Simulation summary

crystal & space group & case & functional & remark & result \\
\hline
MoWS$_4$ & P$\bar{6}$m2 & electrons in the conduction band & r²SCAN + SOC & The undoped crystal's own electrons and holes change the coefficient by 10 μV/K or more up to 10¹⁸ per cm³ at 900 K, and the second set's often at heavier doping and lower temperature too. Those values hang on the gap, and on giving electrons and holes the same relaxation time. r2SCAN usually makes a gap too narrow. HSE06 gives these bands a gap of 1.34 eV & thermoelectric power (TEP) at 300 K with doping of 1e+18 per cubic centimetre -584 μV/K; thermoelectric power (TEP) at 300 K with doping of 1e+19 per cubic centimetre -386 μV/K; thermoelectric power (TEP) at 300 K with doping of 1e+20 per cubic centimetre -200 μV/K; thermoelectric power (TEP) at 300 K with doping of 1e+21 per cubic centimetre -72 μV/K \\
WNb$_2$Ba$_4$O$_{12}$ & R3m & electrons in the conduction band & HSE06 + SOC & - & thermoelectric power (TEP) at 300 K with doping of 1e+18 per cubic centimetre -533 μV/K; thermoelectric power (TEP) at 300 K with doping of 1e+19 per cubic centimetre -336 μV/K; thermoelectric power (TEP) at 300 K with doping of 1e+20 per cubic centimetre -153 μV/K; thermoelectric power (TEP) at 300 K with doping of 1e+21 per cubic centimetre -77 μV/K \\
BeZnS$_2$ & Pmc2$_1$ & electrons in the conduction band & r²SCAN + SOC & - & thermoelectric power (TEP) at 300 K with doping of 1e+18 per cubic centimetre -490 μV/K; thermoelectric power (TEP) at 300 K with doping of 1e+19 per cubic centimetre -297 μV/K; thermoelectric power (TEP) at 300 K with doping of 1e+20 per cubic centimetre -128 μV/K; thermoelectric power (TEP) at 300 K with doping of 1e+21 per cubic centimetre -51 μV/K \\
AgAsSe$_2$ & R$\bar{3}$m & hole carriers & HSE06 + SOC & - & thermoelectric power (TEP) at 300 K with doping of 1e+18 per cubic centimetre 552 μV/K; thermoelectric power (TEP) at 300 K with doping of 1e+19 per cubic centimetre 358 μV/K; thermoelectric power (TEP) at 300 K with doping of 1e+20 per cubic centimetre 191 μV/K; thermoelectric power (TEP) at 300 K with doping of 1e+21 per cubic centimetre 72 μV/K \\
ScKO$_2$ & R$\bar{3}$m & electrons in the conduction band & HSE06 + SOC & - & thermoelectric power (TEP) at 300 K with doping of 1e+18 per cubic centimetre -563 μV/K; thermoelectric power (TEP) at 300 K with doping of 1e+19 per cubic centimetre -366 μV/K; thermoelectric power (TEP) at 300 K with doping of 1e+20 per cubic centimetre -179 μV/K; thermoelectric power (TEP) at 300 K with doping of 1e+21 per cubic centimetre -52 μV/K \\
wurtzite BeS & P6$_3$mc & hole carriers & r²SCAN + SOC & - & thermoelectric power (TEP) at 300 K with doping of 1e+19 per cubic centimetre 329 μV/K; thermoelectric power (TEP) at 300 K with doping of 1e+20 per cubic centimetre 163 μV/K; thermoelectric power (TEP) at 300 K with doping of 1e+21 per cubic centimetre 54 μV/K \\
TeO2 & Pmc21 & electrons & HSE06 + SOC & - & thermoelectric power (TEP) at 300 K with doping of 1e+18 per cubic centimetre -589 μV/K; thermoelectric power (TEP) at 300 K with doping of 1e+19 per cubic centimetre -392 μV/K; thermoelectric power (TEP) at 300 K with doping of 1e+20 per cubic centimetre -208 μV/K; thermoelectric power (TEP) at 300 K with doping of 1e+21 per cubic centimetre -75 μV/K \\
PbCuDy & P6$_3$mc & electrons in the conduction band & r²SCAN + SOC & The undoped crystal's own electrons and holes change the coefficient by 10 μV/K or more up to 10²¹ per cm³ at 300 K, up to 10²¹ at 600 K and up to 10²¹ at 900 K, and the second set's often at heavier doping and lower temperature too. Those values hang on the overlap, and on giving electrons and holes the same relaxation time. r2SCAN can close a real gap. In the DFT code and without spin-orbit coupling, HSE06 gives these bands no gap & thermoelectric power (TEP) at 300 K with doping of 1e+18 per cubic centimetre -15 μV/K; thermoelectric power (TEP) at 300 K with doping of 1e+19 per cubic centimetre -15 μV/K; thermoelectric power (TEP) at 300 K with doping of 1e+20 per cubic centimetre -15 μV/K; thermoelectric power (TEP) at 300 K with doping of 1e+21 per cubic centimetre -15 μV/K \\
Mg$_6$GeO$_8$ & Fm$\bar{3}$m & hole carriers & r²SCAN + SOC & - & thermoelectric power (TEP) at 300 K with doping of 1e+18 per cubic centimetre 793 μV/K; thermoelectric power (TEP) at 300 K with doping of 1e+19 per cubic centimetre 595 μV/K; thermoelectric power (TEP) at 300 K with doping of 1e+20 per cubic centimetre 397 μV/K; thermoelectric power (TEP) at 300 K with doping of 1e+21 per cubic centimetre 204 μV/K \\
HfAl$_2$O$_5$ & Cmcm & hole carriers & HSE06 + SOC & - & thermoelectric power (TEP) at 300 K with doping of 1e+18 per cubic centimetre 549 μV/K; thermoelectric power (TEP) at 300 K with doping of 1e+19 per cubic centimetre 354 μV/K; thermoelectric power (TEP) at 300 K with doping of 1e+20 per cubic centimetre 184 μV/K; thermoelectric power (TEP) at 300 K with doping of 1e+21 per cubic centimetre 98 μV/K \\
Sc$_2$O$_5$Se & P2$_1$/c & hole carriers & HSE06 + SOC & The holes are so heavy that they may hop rather than move in bands, which the calculation assumes & thermoelectric power (TEP) at 300 K with doping of 1e+18 per cubic centimetre 702 μV/K; thermoelectric power (TEP) at 300 K with doping of 1e+19 per cubic centimetre 504 μV/K; thermoelectric power (TEP) at 300 K with doping of 1e+20 per cubic centimetre 308 μV/K; thermoelectric power (TEP) at 300 K with doping of 1e+21 per cubic centimetre 136 μV/K \\
eta-Cr$_3$Nb$_3$C & - & hole carriers & r²SCAN + SOC & The undoped crystal's own electrons and holes change the coefficient by 10 μV/K or more up to 10²¹ per cm³ at 300 K, up to 10²¹ at 600 K and up to 10²¹ at 900 K, and the second set's often at heavier doping and lower temperature too. Those values, of which some even have their sign reversed, hang on the overlap, and on giving electrons and holes the same relaxation time. r2SCAN can close a real gap. HSE06 gives these bands no gap & thermoelectric power (TEP) at 300 K with doping of 1e+18 per cubic centimetre -8 μV/K; thermoelectric power (TEP) at 300 K with doping of 1e+19 per cubic centimetre -8 μV/K; thermoelectric power (TEP) at 300 K with doping of 1e+20 per cubic centimetre -2 μV/K; thermoelectric power (TEP) at 300 K with doping of 1e+21 per cubic centimetre 20 μV/K \\
CdP2 & I4122 & electrons & r²SCAN + SOC & The undoped crystal's own electrons and holes change the coefficient by 10 μV/K or more up to 10¹⁸ per cm³ at 900 K, and the second set's often at heavier doping and lower temperature too. Those values hang on the gap, and on giving electrons and holes the same relaxation time. r2SCAN usually makes a gap too narrow. HSE06 gives these bands a gap of 1.36 eV & thermoelectric power (TEP) at 300 K with doping of 1e+18 per cubic centimetre -404 μV/K; thermoelectric power (TEP) at 300 K with doping of 1e+19 per cubic centimetre -213 μV/K; thermoelectric power (TEP) at 300 K with doping of 1e+20 per cubic centimetre -68 μV/K \\
PbS & Pm$\bar{3}$m & electrons in the conduction band & r²SCAN + SOC & The undoped crystal's own electrons and holes change the coefficient by 10 μV/K or more up to 10²¹ per cm³ at 300 K, up to 10²¹ at 600 K and up to 10²¹ at 900 K, and the second set's often at heavier doping and lower temperature too. Those values, of which some even have their sign reversed, hang on the overlap, and on giving electrons and holes the same relaxation time. r2SCAN can close a real gap. HSE06 gives these bands no gap & thermoelectric power (TEP) at 300 K with doping of 1e+18 per cubic centimetre 45 μV/K; thermoelectric power (TEP) at 300 K with doping of 1e+19 per cubic centimetre 45 μV/K; thermoelectric power (TEP) at 300 K with doping of 1e+20 per cubic centimetre 45 μV/K; thermoelectric power (TEP) at 300 K with doping of 1e+21 per cubic centimetre 16 μV/K \\
Cu$_2$Mg$_2$Ca$_3$As$_4$ & P$\bar{3}$m1 & hole carriers & HSE06 + SOC & - & thermoelectric power (TEP) at 300 K with doping of 1e+18 per cubic centimetre 373 μV/K; thermoelectric power (TEP) at 300 K with doping of 1e+19 per cubic centimetre 188 μV/K; thermoelectric power (TEP) at 300 K with doping of 1e+20 per cubic centimetre 73 μV/K \\
PtRuZr$_2$Sb$_2$ & I$\bar{4}$2d & hole carriers & HSE06 + SOC & - & thermoelectric power (TEP) at 300 K with doping of 1e+18 per cubic centimetre 508 μV/K; thermoelectric power (TEP) at 300 K with doping of 1e+19 per cubic centimetre 313 μV/K; thermoelectric power (TEP) at 300 K with doping of 1e+20 per cubic centimetre 147 μV/K; thermoelectric power (TEP) at 300 K with doping of 1e+21 per cubic centimetre 87 μV/K \\